Computed values

[HSE06+SOC] Ba3As2P (space group P-62m, No. 189), n-type conduction: Seebeck coefficient at 900 K (doping 1e+18 per cm³) = -528 μV/K, Seebeck coefficient at 900 K (doping 1e+19 per cm³) = -358 μV/K, Seebeck coefficient at 900 K (doping 1e+20 per cm³) = -181 μV/K, Seebeck coefficient at 900 K (doping 1e+21 per cm³) = -68 μV/K
[r2SCAN meta-GGA] Mg4P6N12S (space group I-43m): mean phonon frequency (Mg) = 306 cm-1, mean phonon frequency (P) = 593 cm-1, mean phonon frequency (N) = 673 cm-1, mean phonon frequency (S) = 241 cm-1
[optB88-vdW] ZrSeTe (space group C2/m, No. 12): formation energy = -1.17 eV/atom
[r2SCAN meta-GGA] RbKGaF5 (space group Pmmm): volume = 17.8 Å³/atom